Task: estimate the r2SCAN+rVV10 result for K2HfI2Br4 (space group I4/mmm).
Answer: dNN(Hf–Br) 2.59 Å, dNN(Hf–I) 2.87 Å and dNN(K–I) 3.73 Å

Q: What does r²SCAN give for Zr7Bi (space group Fm-3m)?
A: The dNN(Zr–Bi) is 3.20 Å and the Zr–Zr nearest-neighbor distance is 3.20 Å.

Q: What does r²SCAN give for IrSbAs (space group P21/c)?
A: The dNN(Ir–As) is 2.46 Å and the dNN(Ir–Sb) is 2.66 Å.

Q: What does r²SCAN give for Hf3FeNi12 (space group P4/mmm)?
A: The dNN(Fe–Ni) is 2.47 Å, the Ni–Ni nearest-neighbor distance is 2.47 Å and the dNN(Hf–Ni) is 2.59 Å.